Simulation summary

iridium silicide Ir$_{4}$Si$_{5}$ [P2$_{1}$/m] by DFT (r2SCAN) -> rms vibrational amplitude of iridium along a single axis at T = 298 K 0.059 angstrom, rms vibrational amplitude of silicon along a single axis at T = 298 K 0.064 angstrom
strontium magnesium bismuth antimonide SrMg$_{2}$BiSb [P3m1] by r²SCAN+rVV10 shifted to the HSE06 gap -> computed blueshift of the absorption onset from the bandgap 0.32 eV, absorption threshold for vertical transitions at α = 10 μm⁻¹ 2.35 eV, α at 589 nm (direct transitions only) 3.1 per μm, theoretical maximum power conversion efficiency of a 0.5 μm thick solar cell from direct absorption 21.4 %
Nb$_{2}$PS$_{10}$ [P2$_{1}$2$_{1}$2], N on the S site, crystallographic site 4c, frac. coords. [0.06, 0.62, 0.4] by r²SCAN+rVV10 with HSE06 band edges -> number of unpaired electrons per defect of charge 0 1, number of unpaired electrons per defect of charge -1 0.00
Nb-Cr-Mn compound Nb$_{2}$CrMn [Fm$\bar{3}$m] by DFT (r2SCAN) -> elastic stiffness coefficient c$_{44}$ 60.28 GPa, Poisson's ratio (Voigt–Reuss–Hill average) 0.329, speed of sound (longitudinal, polycrystalline) 6.328 km s⁻¹, transverse acoustic velocity v$_{T}$ in polycrystalline form 3.192 km s⁻¹, Debye temperature (elastic) 437.7 K